DFT results

When BaHfS3 in R-3 is calculated with r²SCAN+rVV10, the electron mass (in the ab plane) is 1.9 m_e and the electron mass (along c) is 0.62 m_e.
We ran hybrid DFT (HSE06) on a statistically disordered mixed crystal of V0.5Mn0.5O2 in P42/mnm and found that its calculated band gap is 1.68 eV.
We ran r²SCAN+rVV10 on Rb3La2AcSe6 in C2/m and found that its electron mass (along b) is 0.60 m_e, its electron mass (at 9° from the normal to the bc plane) is 0.61 m_e and its electron mass (at 9° from c) is 0.68 m_e.
We ran DFT (r2SCAN) on MoTbB4 in Pbam (at 300 K) and found that its cubic forces at classical thermal displacements percent of harmonic is 12, its four phonon percent of heat carrying phonons scattering is 2 and its tunnelling percent of conductivity is 1.
We ran DFT (r2SCAN) on AmRbO2 in R-3m and found that its mean Bader charge (Rb) is 0.80 e, its mean Bader charge (Am) is 1.96 e and its mean Bader charge (O) is -1.38 e.
When YIrH3 in Cmcm is calculated with DFT (r2SCAN), the volume is 10.1 Å³/atom.
When Al as a dilute alloying solute in HfNi2Sb in P63/mmc is calculated with DFT (r2SCAN) (remark: it replaces Sb; with a chemical potential of -0.44 eV for the replaced atom), the heat of solution from its element is -1.02 eV.
We ran DFT (r2SCAN) on Si5O25P6 in R-3 and found that its mean linear thermal expansion at 300 K is 4.0 ppm/K, its mean linear thermal expansion from 300 to 1000 K is 5.6 ppm/K, its fully quasi harmonic thermal expansion at 300 K is 4.0 ppm/K, its mean Gruneisen parameter at 300 K is 0.52, its thermal pressure at 300 K is 1.0 MPa/K and its zero point swelling is 0.86 % of volume.
When a magnesium-on-aluminum substitution (MgAl) in Al5Bi3O12 in Ia-3d (site 16a at 0 0 0, in the growth that favours it most) is calculated with r²SCAN with HSE06 band edges (remark: further charges may be stable), the formation energy with Fermi level at valence band top (charge -1) is 1.39 eV.
We ran PET-OMat-S (machine-learned potential) on a neutral cobalt-on-titanium antisite (CoTi) in GaCoMnTi in F-43m (32-atom cell, from the pure elements) and found that its formation energy is 1.05 eV.
When SnRu5Ta2B2 in P4/mbm is calculated with DFT (r2SCAN), the electrons per atom (filled shells, Ta 5d) is 3.7, the band centre from the Fermi level (filled shells, Ta 5d) is -3.01 eV, the electrons per atom (filled shells, Ru 4d) is 7.3, the band centre from the Fermi level (filled shells, Ru 4d) is -3.09 eV, the electrons per atom (filled shells, Sn 5s) is 1.1 and the band centre from the Fermi level (filled shells, Sn 5s) is -9.07 eV.
When Sr3Mg2Cu2P4 in P-3m1 is calculated with DFT (r2SCAN), the rms displacement at 298 K (P, c) is 0.089 Å and the rms displacement at 298 K (P, perpendicular to c) is 0.079 Å.